First-principles data

DD-RSH-CAM predicts that a S vacancy in perovskite calcium hafnium sulfide (site 4c at 0.47 0.25 0.62) (remark: further charges may be stable) has a charge-state transition level (+2/+1) referenced to the VBM of 2.37 eV and a charge-state transition level (+2/+1) under the CBM of 0.21 eV. r²SCAN with HSE06 band edges predicts that Sr substituting for C in 4H-carborundum in P6<sub>3</sub>mc (site 2a at 0 0 0.19) (remark: further charges may be stable) has a charge-state transition level (+1/-1) referenced to the VBM of 2.76 eV and a charge-state transition level (+1/-1) under the CBM of 0.38 eV. r²SCAN with HSE06 band edges gives Sn vacancy in Mg2SnSiP4 in I-4 (remark: further charges may be stable) a charge-state transition level (+2/+1) referenced to the VBM of 1.00 eV, a charge-state transition level (+2/+1) under the CBM of 1.34 eV, a charge-state transition level (+1/0) referenced to the VBM of 1.09 eV, a charge-state transition level (+1/0) under the CBM of 1.25 eV, a charge-state transition level (0/-3) referenced to the VBM of 2.08 eV and a charge-state transition level (0/-3) under the CBM of 0.26 eV. r²SCAN with HSE06 band edges gives K substituting for Ba in TiBa<sub>4</sub>N<sub>4</sub> in P-1 (site 2i at 0.25 0.73 0.46) a charge-state transition level (0/-1) referenced to the VBM of 0.02 eV and a charge-state transition level (0/-1) under the CBM of 1.65 eV.